{"formula": "GePtSi", "sg": "P21/c", "xc": "r2SCAN meta-GGA", "ρλ product along the least favorable axis [×10⁻¹⁶ Ω m²]": 20.6}
{"formula": "SrIr2GeAs", "sg": "I4mm", "xc": "r2SCAN meta-GGA", "ρλ product along the least favorable axis [×10⁻¹⁶ Ω m²]": 22.2}
{"formula": "LaPd4Zn6", "sg": "P-6m2", "xc": "r2SCAN meta-GGA", "ρλ product along the least favorable axis [×10⁻¹⁶ Ω m²]": 23.0}
{"formula": "Co2Fe3Ir", "sg": "Cmmm", "xc": "r2SCAN meta-GGA", "ρλ product along the least favorable axis [×10⁻¹⁶ Ω m²]": 13.7, "current spin polarization [%]": 53}
{"formula": "Au7ZnIn2Sb2", "sg": "I4/mmm", "xc": "r2SCAN meta-GGA", "ρλ product along the least favorable axis [×10⁻¹⁶ Ω m²]": 42.7}
{"formula": "LaSnSb3", "sg": "Pbcm", "xc": "r2SCAN+rVV10", "ρλ product along the least favorable axis [×10⁻¹⁶ Ω m²]": 117}
{"formula": "NbPdRhRu", "sg": "Pmmm", "xc": "r2SCAN meta-GGA", "ρλ product along the least favorable axis [×10⁻¹⁶ Ω m²]": 11.0}
{"formula": "Ag2CSc2", "sg": "R-3m", "xc": "r2SCAN meta-GGA", "ρλ product along the least favorable axis [×10⁻¹⁶ Ω m²]": 46.6}